DFT results

Calculations on ZnMoTeO₆ (space group P2₁2₁2) with HSE06 yield a calculated direct gap Eg^dir of 4.25 eV.